| compound | space group | method | result | experiment |
|---|---|---|---|---|
| Ru2B3 | P63/mmc | r2SCAN | vib. entropy (50 K) 1.5 J/(mol K); vib. entropy (100 K) 10.5 J/(mol K); vib. entropy (200 K) 38.0 J/(mol K); vib. entropy (298 K) 67.0 J/(mol K); vib. entropy (600 K) 136.5 J/(mol K); vib. entropy (1000 K) 195.5 J/(mol K) | - |
| cubic Ge3Mg8Sn | Pm-3m, No. 221 | PET-OMAD-S (machine-learned potential) | direction-averaged CLTE at 300 K 18.14 10⁻⁶/K; Grüneisen coefficient at a temperature of 300 K 1.489; heat capacity at constant pressure (300 K) 286.9 J/(mol K); absolute entropy at 298.15 K 383.9 J/(mol K) | - |
| monoclinic MoO4Sr | P21/c, No. 14 | r2SCAN | vib. entropy (50 K) 16.8 J/(mol K); vib. entropy (100 K) 49.8 J/(mol K); vib. entropy (200 K) 106.2 J/(mol K); vib. entropy (298 K) 148.8 J/(mol K); vib. entropy (600 K) 237.6 J/(mol K); vib. entropy (1000 K) 309.6 J/(mol K) | MoO4Sr (tetragonal, I41/a): standard entropy = 128.9 J/(mol K) (298 K) |
| rhombohedral Pt3Sc4Zn | R-3m, No. 166 | r2SCAN | E_hull 8 meV/atom; cohesive energy E_c 5.43 eV atom⁻¹; total density of states (TDOS) at E_F 0.60 per eV per atom; band value of the electronic specific heat coefficient 11.36 mJ/(mol K²); calculated density 9.65 g/cm^3; formation energy with SOC -1.087 eV atom⁻¹ | - |
| orthorhombic S4Sc6Sn | Cmcm, No. 63 | r2SCAN | E_hull 12 meV/atom; cohesive energy E_c 5.28 eV atom⁻¹; total density of states (TDOS) at E_F 0.53 per eV per atom; band value of the electronic specific heat coefficient 13.8 mJ/(mol K²); calculated density 4.01 g/cm^3; formation energy with SOC -1.717 eV atom⁻¹ | - |
| orthorhombic Ge2Rh3Sr | Imma, No. 74 | r2SCAN | E_hull 0.0 meV/atom; cohesive energy E_c 5.08 eV atom⁻¹; total density of states (TDOS) at E_F 0.35 per eV per atom; band value of the electronic specific heat coefficient 4.98 mJ/(mol K²); calculated density 8.55 g/cm^3 | - |
| tetragonal InSe4Sn2 | I-42d, No. 122 | r²SCAN+rVV10 | vib. entropy (50 K) 59.5 J/(mol K); vib. entropy (100 K) 140.0 J/(mol K); vib. entropy (200 K) 247.1 J/(mol K); vib. entropy (298 K) 314.3 J/(mol K); vib. entropy (600 K) 434.0 J/(mol K); vib. entropy (1000 K) 522.9 J/(mol K) | - |
| CaLuS2 | P4/mmm | r2SCAN | absolute entropy at 298.15 K 118.24 J/(mol K) | - |